Co1 Ir7 Pd4 [C2, No. 5] | v2-sregTM (remark: another spin order may be lower) | total magnetic moment per formula unit: 2.75 Bohr magnetons